First-principles data

- Sr4Pd5P5 [#63]: PBEsol root-mean-square Fermi velocity 0.48 ×10⁶ m/s, Allen–Dynes logarithmically averaged phonon energy 17 meV, Allen–Dynes root-mean-square phonon frequency ω2 21 meV, electron-phonon coupling constant λ times mean square phonon energy 160 meV², phonon energy at 50% of the integrated e-ph coupling strength λ 16 meV, phonon cutoff energy 46 meV
- 211 MAX phase Nb2AlC: r²SCAN root-mean-square Fermi velocity 0.57 ×10⁶ m/s, Allen–Dynes logarithmically averaged phonon energy 27 meV, Allen–Dynes root-mean-square phonon frequency ω2 38 meV, electron-phonon coupling constant λ times mean square phonon energy 500 meV², phonon energy at 50% of the integrated e-ph coupling strength λ 25 meV, phonon cutoff energy 80 meV